Computed values

AM05 gives Ga2AsSb in P3m1 a unit cell volume of 104.9 Å³, a number of atoms in the cell of 4 and a volume per atom of 26.23 Å³.
PET-OMat-S (machine-learned potential) predicts that Pb4S3Se in Cmmm has a unit-cell volume (16 atoms) of 445.1 Å³.